Calculated properties

Within PBEsol, rhombohedral In4AlSb5 in #160 is found to have a cell volume (hexagonal axes, 30 atoms) of 1005 Å³.

Within HISS, orthorhombic BaAg2ZnSn in #44 is found to have a cell volume of 253.2 Å³ and a number of atoms in the cell of 10.

Within PET-OMat-S+D3(BJ) (machine-learned potential), antifluorite potassium sulfide is found to have a cell volume of 395.5 Å³, a number of formula units Z of 4 and a volume per atom of 32.95 Å³.

B2 TiCo in Pm-3m was studied in LDA (remark: doubtful), where its cell volume equals 24.45 Å³ and its number of atoms in the cell equals 2.

monoclinic Mo6C5 in #12 was studied in r2SCAN, where its cell volume equals 239.8 Å³ and its number of atoms in the cell equals 22.

Within r2SCAN, tetragonal CaCoN in #131 is found to have a cell volume of 89.34 Å³ and a number of formula units Z of 2.

monoclinic CuMn2AsSe4 in #8 was studied in PBEsol, where its cell volume equals 360.0 Å³ and its number of atoms in the cell equals 16.

Within r2SCAN, cubic AlB3P4 in #215 is found to have a cell volume (8 atoms) of 111.0 Å³.